Simulation summary

Crystal & Space group & Theory & Result \\
\hline
B$_{2}$SbAs & Cm & HSE06 & unit-cell volume 375.9 Å³; number of atoms in the cell 24 \\
sodium titanium chloride NaTi$_{2}$Cl$_{6}$ & P$\bar{3}$1m & r2SCAN & unit-cell volume 212.0 Å³; number of formula units Z 1 \\
AsSbO$_{4}$ & Pnna & SevenNet-0 (machine-learned potential) & unit-cell volume (Z = 4) 315.5 Å³ \\
SrCa2SnS4 & Cm & r2SCAN & unit-cell volume 796.8 Å³; number of atoms in the cell 32; volume per atom 24.90 Å³ \\
gadolinium lanthanum oxide GdLaO$_{2}$ & C2/m & optPBE-vdW & unit-cell volume 129.2 Å³; number of atoms in the cell 8; volume per atom 16.15 Å³ \\
cesium lithium chromium bromide Cs$_{2}$LiCrBr$_{6}$ & P$\bar{3}$m1 & SevenNet-0 (machine-learned potential) & unit-cell volume 335.9 Å³; number of formula units Z 1 \\
K$_{2}$TeI$_{6}$ & Fm$\bar{3}$m & r²SCAN+D3(BJ)-ATM & unit-cell volume 1553 Å³; number of atoms in the cell 36 \\
Li3LaAs2 & P-3m1 & HSE06 & unit-cell volume (Z = 1) 114.7 Å³ \\
yttrium aluminum sulfide Y$_{3}$AlS$_{6}$ & Cmc2$_{1}$ & r²SCAN+rVV10 & unit-cell volume 903.6 Å³; number of formula units Z 4 \\
wurtzite GeC & P63mc & PBEsol & unit-cell volume 47.47 Å³; number of atoms in the cell 4; volume per atom 11.87 Å³ \\
Ta$_{2}$CBi$_{2}$ & R$\bar{3}$m & r²SCAN+rVV10 & unit-cell volume (hexagonal axes, 15 atoms) 310.5 Å³; volume per atom 20.70 Å³ \\
vacancy-ordered double perovskite Cs2SnBr6 & Fm-3m & r2SCAN & unit-cell volume (36 atoms) 1324 Å³; volume per atom 36.76 Å³ \\
silver manganese thallium telluride AgMn$_{2}$TlTe$_{4}$ & I$\bar{4}$2m & MS0 & unit-cell volume 516.9 Å³; number of atoms in the cell 16; volume per atom 32.31 Å³ \\
Bi$_{3}$In$_{3}$O$_{2}$F$_{14}$ & Pc & r²SCAN+rVV10 & unit-cell volume 580.4 Å³; number of atoms in the cell 44 \\
magnesium tin telluride Mg$_{3}$SnTe$_{4}$ & P4/mmm & vdW-DF & unit-cell volume (Z = 1) 242.1 Å³; volume per atom 30.26 Å³ \\
neodymium chromium oxide NdCr$_{19}$O$_{48}$ & P1 & r²SCAN+U & unit-cell volume 971.0 Å³; number of formula units Z 1 \\